(20-21) ScPd3 surface (space group P6_3/mmc) by r2SCAN => work function 4.3 eV